Simulation summary

Q: What does r2SCAN+U give for MgZnMnSiO6 [#64]?
A: The net magnetization is 0.33 T.

Task: estimate the HSE06+SOC result for holes in Ba4SeS3 [#65].
Answer: Seebeck coefficient (1e+18 cm⁻³ doping, 300 K) 541 μV/K, Seebeck coefficient (1e+19 cm⁻³ doping, 300 K) 348 μV/K, Seebeck coefficient (1e+20 cm⁻³ doping, 300 K) 182 μV/K and Seebeck coefficient (1e+21 cm⁻³ doping, 300 K) 86 μV/K

Task: estimate the r²SCAN result for Sr3SmRhO6 [#167] (remark: doubtful: the cell isn't fully relaxed).
Answer: largest single-site spin moment (m_max) 4.952 Bohr magnetons

Task: estimate the HSE06 result for the (001) surface of Ca2MnTa2O8 [C2/c] (ending in half a plane of O over 2 O, O, Ca2MnTa2, O, 2 O, 2 O and 2 O, from the bulk band edges).
Answer: surface electron affinity χ 2.08 eV

Q: What does r²SCAN give for NiAuAl2 [#123]?
A: The Ni-3d N(E_F) per eV per Ni atom is 0.25, the Au-5d N(E_F) per eV per Au atom is 0.060 and the Al-3p N(E_F) per eV per Al atom is 0.19.

Task: estimate the LDA result for In2CoNiSn2 [#160].
Answer: DOS near E_F (about ±0.2 eV) 0.593 states/eV per atom

Task: estimate the HSE06 result for N_Ge at the GaAs/Ge(001) heterointerface (areal density 1.55 × 10¹⁴ cm⁻²).
Answer: energy of the substitutional solute deep inside the Ge region, relative to the primary interface site 0.40 eV and substitutional impurity energy in the second atomic plane of germanium, referenced to the principal interface site 0.00 eV

Q: What does r²SCAN give for Cs2RbSmF6 [P21/c] (remark: 4f levels left out)?
A: The hull distance is 8 meV/atom and the mass density is 4.43 g/cm^3.